| Crystal | Space group | Case | Theory | Density [g/cc] | Cohesive energy per atom [eV/atom] | DOS(EF) [per eV per atom] |
|---|---|---|---|---|---|---|
| orthorhombic Ir1 Zr1 | No. 63 | no spin | r2SCAN meta-GGA | 12.93 | 7.35 | 0.64 |